We ran r2SCAN+rVV10 on ThAc₃Cs₃Se₈ [R3̄m] and found that its main component V_zz of the EFG tensor at Th is 11.6 ×10²¹ V/m², its EFG asymmetry (Th) is 0.00, its Th NQCC (absolute value) is 873 MHz and its highest ν_NQR(Th) is 262 MHz.